Computed values

formula & symmetry & theory & result \\
\hline
K₂TlCeSe₄ & P2/m, monoclinic & r2SCAN+rVV10 & K 3p PDOS per atom integrated over occupied states 6.0; centroid of the occupied K 3p PDOS (E_F = 0) -13.95 eV; Tl 6s PDOS per atom integrated over occupied states 1.3; centroid of the occupied Tl 6s PDOS (E_F = 0) -6.13 eV; Tl 6p PDOS per atom integrated over occupied states 1.4; Ce 5d PDOS per atom integrated over occupied states 1.9 \\
Yb₂IrGe₂ & C2/m, monoclinic & r2SCAN & magnetic moment per atom 0.14 μB/atom \\